compound; symmetry; system; method; remark; formation enthalpy [eV per atom]
Ta16B15; Imm2; -; r2SCAN meta-GGA; -; -0.81
SnZrSr2O6; Fm-3m, no. 225; -; r2SCAN meta-GGA; -; -3.02
FeSeS; Pbca; -; r2SCAN+rVV10; -; -0.43
GaNi3La2; P6_3/mmc, no. 194; -; r2SCAN meta-GGA; -; -0.39
Cs2K2ZnBi2; R-3m; -; DFT-LDA; -; -0.39
GaAgSi5; P4/mmm, no. 123; -; DFT-LDA; doubtful: it includes the strain energy of another functional's geometry; 0.45
Al4Ag3LiBa2; P-4m2, no. 115; -; r2SCAN meta-GGA; -; -0.17
InSbO4; P2_1/c, no. 14; spin-unpolarized; r2SCAN meta-GGA; -; -1.72
Sc3CoCu2Al3; P-62m; -; MS-B86bl; -; -0.47
WLu6O12; P2_1/c, no. 14; -; r2SCAN meta-GGA; -; -3.55
Mn4WTi; F-43m, no. 216; -; r2SCAN-L; -; -0.10
AlCuNiTa; F-43m, no. 216; -; r2SCAN meta-GGA; -; -0.29
ZrLuSb; I4/mmm, no. 139; -; r2SCAN meta-GGA; -; -0.84
La6AsP4Bi; C2/m, no. 12; -; r2SCAN meta-GGA; -; -1.72
YSi3; Cmcm, no. 63; -; r2SCAN meta-GGA; -; -0.34
In5Ga2Sb7; F222; -; r2SCAN+SOC; doubtful: it includes the strain energy of another functional's geometry; 0.01
CN; Pnnm, no. 58; -; RPA@r2SCAN; -; 0.45
Pb3ZnSSe3; Cm; -; SG4; -; -0.46
Rb4Ge(P2S6)2; C2/c; -; PBE+D3; -; -0.72
Sr4V2O21Se6; Fdd2, no. 43; -; optB88-vdW; -; -1.97
AlIn2Pd5; Pbam, no. 55; -; r2SCAN meta-GGA; -; -0.67
WCe2C2; P4_2/mnm, no. 136; -; r2SCAN meta-GGA; -; -0.35
C14H12N6O6Zn; P2_1/c, no. 14; -; r2SCAN+rVV10; -; -0.36
Bi2SSe2; C2/m, no. 12; -; r2SCAN+D3(BJ); -; -0.41